crystal & space group & theory & result \\
\hline
tetragonal AgRa₂ReS₄O₂ & I4/mmm, no. 139 & DFT (r2SCAN) & conventional cell volume 445.2 Å³; number of formula units Z 2 \\
trigonal PmInSnBr₆ & P3̄1c, no. 163 & r²SCAN+rVV10 & conventional cell volume 663.3 Å³; number of atoms in the cell 18 \\